Calculated properties

Crystal & Case & Theory & Change in cell volume induced by one extra selenium atom [Å³] & Se-induced change in net cell magnetic moment (one atom added) [μ_B] \\
\hline
scheelite-type yttrium vanadate & Se_i & r²SCAN & 25.4 & 2 \\